Simulation summary

## Sc5IrIn4 [P4/mmm], -0.5% biaxial strain in the (001) plane
WC results
DOS near E_F (about ±0.2 eV): 0.888 states/eV per atom

## In4GaTe3Se2 [R3m]
DFT (PBEsol) results
remark: doubtful
DOS near E_F (about ±0.2 eV): 0.390 states/eV per atom

## BaSn2Ge2 [I4/mmm], (100) surface, 7.4 Å film
mBEEF results
remark: doubtful
DOS near E_F (about ±0.2 eV): 0.494 states/eV per atom

## WIrCoCu [F-43m]
hybrid DFT (HSE06) results
DOS near E_F (about ±0.2 eV): 0.431 states/eV per atom
spin polarisation near the Fermi level: 70.07 %
largest atomic spin magnetic moment: 1.704 μ_B

## PtCuAl [Ama2]
DFT (r2SCAN) results
DOS near E_F (about ±0.2 eV): 0.320 states/eV per atom
orientationally averaged unscreened plasma frequency: 7.097 eV
ρ_0λ averaged over transport directions: 8.878 10⁻¹⁶ Ω m²

## Pb4Ge3Sn [Cmm2]
DFT (r2SCAN) results
DOS near E_F (about ±0.2 eV): 0.222 states/eV per atom

## BaLa2O2 [I4/mmm], +3% biaxial strain in the (110) plane, other dimensions held
DFT (r2SCAN) results
remark: doubtful: the average over energy may be far from the value at the Fermi level itself, and can even change the other way
DOS near E_F (about ±0.2 eV): 0.881 states/eV per atom

## CrRhGa [P3m1]
r²SCAN+SOC results
DOS near E_F (about ±0.2 eV): 0.606 states/eV per atom
largest atomic spin magnetic moment: 3.396 μ_B
maximum on-site orbital magnetic moment (absolute value): 0.012 μ_B

## La3FeBi [R3m], -2% biaxial strain in the (0001) plane
DFT (r2SCAN) results
DOS near E_F (about ±0.2 eV): 0.795 states/eV per atom
strain energy per atom: 8.696 meV/atom
mean biaxial stress (tension positive): -2.409 GPa

## UAsTe [P4/nmm]
DFT (r2SCAN) results
DOS near E_F (about ±0.2 eV): 1.006 states/eV per atom
spin polarisation near the Fermi level: 84.06 %
largest atomic spin magnetic moment: 2.414 μ_B
lab value: UAsTe (I4/mmm): ordered moment 1.29 μB (for U, neutron diffraction)

## BaZn2Si [R-3m], on the lattice of BaCu2Si
hybrid DFT (HSE06) results
DOS near E_F (about ±0.2 eV): 0.468 states/eV per atom
average Fermi velocity: 5.692 10⁵ m/s

## LiZrPdIn [P4/nmm]
LAK results
DOS near E_F (about ±0.2 eV): 0.300 states/eV per atom